Computed values

RuPt2Al4 (space group R-3m), +2% uniaxial strain along [0001]
functional: HSE12s+SOC
calculated E_gap: 0.00 eV

TaVGe (space group P-62m)
functional: r2SCAN
net magnetization: 0.43 μ_B/atom

Ba2InSbO6 (space group Fm-3m)
functional: r2SCAN
ε(0): 18.2
experiment: Ba2InSbO6 (tetragonal): static permittivity 15.2 (at 1 MHz)

ZrBaGeO5 (space group C2/c)
functional: r2SCAN
remark: elastically unstable
C11: 173 GPa
C12: 62.7 GPa
C13: 62.0 GPa
C22: 250 GPa
C23: 80.6 GPa
C33: 187 GPa

Ag4Br2I3Cl3 (space group Cm)
functional: r2SCAN+D3(BJ)
enthalpy of formation: -0.47 eV/atom

NiFeP4 (space group P2/m)
functional: r2SCAN
V/N: 13.3 A^3/atom

ordered Sn0.25Ge0.5Si0.25 (space group I-42d), at T = 600 K
functional: r2SCAN
median free path ℓ of the phonons that carry heat: 190 nm
median group velocity vg of the heat carriers: 2.5 km s⁻¹
median τ of heat-carrying phonons: 61 ps

tetragonal MoSrO4
functional: r2SCAN
calculated E_gap: 4.15 eV

Ca2SnTeO7 (space group Imma)
functional: HSE06
net magnetization: 0.00 μ_B/atom

HfYK2S4 (space group P2/m)
functional: r2SCAN
interband contribution to ε2 at 0.5 eV: 0.84
interband contribution to ε2 at 0.75 eV: 2.3
interband contribution to ε2 at 1 eV: 0.78
interband contribution to ε2 at 1.25 eV: 0.19
interband contribution to ε2 at 1.5 eV: 0.11
interband contribution to ε2 at 2 eV: 0.16

InAu6 (space group P4/mmm)
functional: r2SCAN
avg. Im ε_inter for λ from 800 to 2500 nm: 50

ScZn2SbO6 (space group R3)
functional: LDA
remark: doubtful: it includes the strain energy of another functional's geometry
enthalpy of formation: -2.29 eV/atom

CdC4N2H4Cl2 (space group C2/m), C vacancy, in equilibrium with the phases into which the crystal would decompose
functional: r2SCAN+rVV10 with HSE06 band edges
charge-state +2 formation energy (EF at the VB maximum): 0.59 eV
charge-state +1 formation energy (EF at the VB maximum): 0.81 eV
charge-state 0 formation energy (EF at the VB maximum): 2.40 eV
charge-state -1 formation energy (EF at the VB maximum): 5.70 eV
charge-state -2 formation energy (EF at the VB maximum): 10.21 eV

CrSi (space group P213)
functional: r2SCAN
vibrational contribution to the free energy at 50 K: 52 meV per atom
vibrational contribution to the free energy at 100 K: 50 meV per atom
vibrational contribution to the free energy at 200 K: 41 meV per atom
vibrational contribution to the free energy at 298 K: 24 meV per atom
vibrational contribution to the free energy at 600 K: -70 meV per atom
vibrational contribution to the free energy at 1000 K: -252 meV per atom

TlSm2Te (space group Fm-3m), (321) facet
functional: r2SCAN
WF: 3.32 eV

PbAgLa (space group P6_3mc), conduction electrons
functional: r2SCAN+SOC
remark: The undoped crystal's own electrons and holes change the coefficient by 10 μV/K or more up to 10²¹ per cm³ at 300 K, up to 10²¹ at 600 K and up to 10²¹ at 900 K, and the second set's often at heavier doping and lower temperature too. Those values hang on the overlap, and on giving electrons and holes the same relaxation time. r2SCAN can close a real gap
highest power factor normalised by the relaxation time at 300 K: 8.0 ×10¹⁰ W/(m K² s)
highest power factor normalised by the relaxation time at 600 K: 23 ×10¹⁰ W/(m K² s)
highest power factor normalised by the relaxation time at 900 K: 31 ×10¹⁰ W/(m K² s)

Pt2AuZn8 (space group Immm)
functional: r2SCAN
DOS at the Fermi level (SOC included): 0.25 per eV per atom

hexagonal PtSn(10-10) on cubic ZnS(100)
functional: r2SCAN+rVV10
remark: this method failed a lab check: work of separation
work per unit area to separate the interface into two free surfaces: 1.13 J/m2

Ra2Cs2O3 (space group P2_1/c)
functional: r2SCAN+rVV10
nearest-neighbour bond length d(Ra–O): 2.54 Å
nearest-neighbour bond length d(Cs–O): 2.92 Å

ZnTi2N, (10-10)-oriented film, ~13 Å thick, outermost Ti replaced by Cr
functional: HSE06
electronic density of states near the Fermi level (within about 0.2 eV): 0.329 states/eV per atom
degree of spin polarisation around EF: 19.70 %
highest spin moment of any atom: 2.908 μ_B

K3H2F (space group P-3m1)
functional: AFQMC
cohesive energy Ec: 2.502 eV/atom

Bi2Mg2Sr (space group P-3m1), at T = 600 K
functional: r2SCAN+rVV10
lattice contribution to the thermal conductivity along a within one grain of size 100 nm: 2.0 W/mK
single-grain lattice thermal conductivity κl (b axis, 100 nm grain): 2.0 W/mK
lattice thermal conductivity κL of an individual 100 nm crystallite along the c axis: 1.8 W/mK

RuCaSi (space group P4/nmm)
functional: r2SCAN
DOS(EF): 0.32 per eV per atom

Ta2NbMo3 (space group P4/mmm)
functional: r2SCAN
DOS at the Fermi level (SOC included): 0.53 per eV per atom

Bi2Pd8Sc (space group C2/m)
functional: r2SCAN
scandium 3d density of states at the Fermi energy per eV per scandium atom: 0.42
palladium 4d density of states at the Fermi energy per eV per palladium atom: 0.29
bismuth 6s density of states at the Fermi energy per eV per bismuth atom: 0.062
bismuth 6p density of states at the Fermi energy per eV per bismuth atom: 0.52

Sn2LaBa (space group Cmcm)
functional: r2SCAN
incompressibility: 40 GPa

Y2RhPd (space group Fm-3m)
functional: r2SCAN
shear modulus G: 35.7 GPa
Young's modulus of elasticity: 96.2 GPa
transverse contraction ratio: 0.35
theoretical density: 7.78 g/cm^3
bulk modulus: 106 GPa
elastic anisotropy index Aᵁ: 0.02

CuSiO3 (space group Pmma), Cu 2p core level, reference: copper, in space group 225
functional: r2SCAN
remark: Divalent Cu's line probably comes out about 2 eV too low, so even the shift's sign may be wrong
initial-state contribution to the core-level shift: -0.70 eV

C7H3OClF2 (space group P-1)
functional: r2SCAN+rVV10
main component Vzz of the EFG tensor at O: -14.5 ×10²¹ V/m²
EFG asymmetry parameter η at the O site: 0.25
O quadrupolar coupling magnitude: 9.00 MHz
highest ν_NQR(O): 2.67 MHz
main component Vzz of the EFG tensor at Cl: 30.2 ×10²¹ V/m²
EFG asymmetry parameter η at the Cl site: 0.32

Mg5Bi2Te2 (space group P42/nmc)
functional: r2SCAN+rVV10
shear modulus G: 16 GPa
Young's modulus of elasticity: 41 GPa

ZnNi2P (space group Pnma)
functional: r2SCAN
interband contribution to ε2 at 0.5 eV: 63
interband contribution to ε2 at 0.75 eV: 41
interband contribution to ε2 at 1 eV: 30
interband contribution to ε2 at 1.25 eV: 24
interband contribution to ε2 at 1.5 eV: 19
interband contribution to ε2 at 2 eV: 17

KCr3(SO4)2(OH)6 (space group R-3m)
functional: r2SCAN+U
dE_g/dP: 3.0 meV/GPa
calculated band-gap deformation potential dE_g/d ln V: -0.15 eV
calculated aV (lowest direct gap): -0.22 eV
log-log slope of magnetic moment versus volume: 0.08
bulk modulus: 51.1 GPa